First-principles data

| Compound | Symmetry | Theory | Result | experiment |
|---|---|---|---|---|
| AlSr2BaO | P4/mmm, No. 123 | r2SCAN+rVV10 | principal component of the electric field gradient at the barium site -9.32 ×10²¹ V/m²; η_Q(Ba) 0.32; size of the Ba NMR quadrupolar coupling C_Q 53.2 MHz; highest-frequency Ba NQR line 27.1 MHz; principal component of the electric field gradient at the strontium site -10.0 ×10²¹ V/m²; η_Q(Sr) 0.06 | - |
| Zn11NiSc | C2/m, No. 12 | r2SCAN meta-GGA | electronic density of states at the Fermi level N(E_F) 0.38 per eV per atom | - |
| InHfRu2 | P4/mmm, No. 123 | r2SCAN meta-GGA | product of resistivity and electron mean free path along the least favourable axis 14.6 ×10⁻¹⁶ Ω m² | - |
| CaO | P63/mmc | r2SCAN meta-GGA | rigidity modulus 36.1 GPa; Young's modulus 96.1 GPa; negative ratio of transverse to axial strain 0.33; mass density 2.84 g/cc; bulk modulus (K) 93.6 GPa; universal anisotropy index A^U 3.5 | CaO (Fm-3m): Young's modulus 181 GPa (polycrystal, 273 K), density 3.32 g/cm³ (theoretical density), bulk modulus 114 GPa (298 K, crystalline); CaO (rock salt, Fm-3m): shear modulus 81.4 GPa (298 K, Hill average of single-crystal constants, ultrasonic pulse), Poisson's ratio 0.223 (273 K, Hill average of single-crystal constants, ultrasonic pulse) |